DFT results

[DFT (r2SCAN)] CaAg6Sn6 (Immm, #71): field gradient Vzz (Ca) = 0.55 ×10²¹ V/m², field gradient's asymmetry (Ca) = 0.44, quadrupole coupling size (Ca) = 0.545 MHz, highest NQR line (Ca) = 0.115 MHz
[hybrid DFT (HSE06)] CaTh(BO3)2 (R-3): calculated least direct gap = 6.81 eV, calculated band gap with spin-orbit coupling = 6.76 eV, calculated least direct gap with spin-orbit coupling = 6.76 eV
[hybrid DFT (HSE06)] LaAg2Al2 (I4/mmm, #139): lowest optical phonon at the zone centre (negative if imaginary) = 60.20 cm⁻¹
[r²SCAN+rVV10] TiNb2Se2S4 (R3m, #160): magnetisation = 0.098 T, spin polarisation at Fermi level = -75 %
[DFT (r2SCAN)] Sc9Ni2Pd (Immm): density of states within about 0.4 eV of the Fermi level = 0.972 states/eV per atom, highest zone-centre vibration of the computed cell = 251.5 cm⁻¹, energy of mixing from Sc3Ni and Sc3Pd in the Immm structure = 4.395 meV/atom
[DFT (r2SCAN)] Mo2RhPt5 (Amm2): mean Bader charge (Mo) = 1.24 e, mean Bader charge (Rh) = -0.14 e, mean Bader charge (Pt) = -0.47 e
[DFT (r2SCAN)] K2ThMo3O12 (C2/c): field gradient Vzz (K) = 2.41 ×10²¹ V/m², field gradient's asymmetry (K) = 0.74, quadrupole coupling size (K) = 3.51 MHz, highest NQR line (K) = 1.91 MHz, field gradient Vzz (Th) = -11.6 ×10²¹ V/m², field gradient's asymmetry (Th) = 0.30
[DFT (PBEsol)] ZrTaIr2 (Pm, #6): lowest optical phonon at the zone centre (negative if imaginary) = 96.96 cm⁻¹, electron-phonon coupling constant λ = 0.626, electrons' mean free path at 300 K = 5.083 nm